Simulation summary

1. orthorhombic ZnMgGe$_2$As$_4$ (space group P222$_1$, orthorhombic), wavelength: 630, thickness: 500, diameter: 5, bias: 0, gap: HSE06, bands: semilocal: a photodiode's simulation (drift-diffusion, with HSE06's gap and AMSET on r²SCAN's bands) photodiode 3 dB bandwidth 126.93 GHz, QE at 630 nm 96 %, bandwidth-efficiency product (BEP) 121.89 GHz, saturation photocurrent per unit area 21921.9 A/cm²
2. tetragonal SnMgTl$_2$Te$_4$ (space group I$\bar{4}$2m, tetragonal), wavelength: 530, thickness: 500, diameter: 5, bias: 0, gap: HSE06, bands: semilocal: a photodiode's simulation (drift-diffusion, with HSE06's gap and AMSET on r²SCAN's bands) photodiode 3 dB bandwidth 2.67 GHz, QE at 530 nm 100 %, bandwidth-efficiency product (BEP) 2.67 GHz, saturation photocurrent per unit area 325.7 A/cm²
3. monoclinic CdMg$_5$S$_6$ (space group C2/m, monoclinic): a photodiode's simulation (drift-diffusion, with HSE06's gap and AMSET on r²SCAN's bands) photodiode 3 dB bandwidth 2.94 GHz, bandwidth-efficiency product (BEP) 0.03 GHz, saturation photocurrent per unit area 622.3 A/cm², QE at 355 nm 1 %
4. hexagonal YLuO$_3$ (space group P6$_3$/mmc, hexagonal): a photodiode's simulation (drift-diffusion, with HSE06's gap and AMSET on r²SCAN's bands) (remark: for evenly absorbed light, since the calculation absorbs none) photodiode 3 dB bandwidth 2.03 GHz, saturation photocurrent per unit area 1524.4 A/cm²